r²SCAN run on Fe3NiP4 [#6] finished: B0 = 162 GPa
r²SCAN run on La3NiGe2 [Pnma] finished: B0 = 56 GPa